Task: estimate the r2SCAN+rVV10 with HSE06 band edges result for V_Te in In2Te5(I) (site 4a: 0.49 0.27 0.74) (remark: further charges may be stable).
Answer: 0–0 transition energy for hole capture starting from charge state -1 0.96 eV, relaxation energy E_rel (hole capture, initial charge -1) 0.33 eV, mean phonon energy ħω for hole capture at q = -1 9 meV, lower bound on the electron–phonon coupling strength (Huang–Rhys S) for hole capture at defect charge -1 37.4, classical hole capture barrier from the configuration coordinate diagram (initial charge -1) 0.30 eV and emission maximum assuming radiative hole capture by a center of charge -1 0.63 eV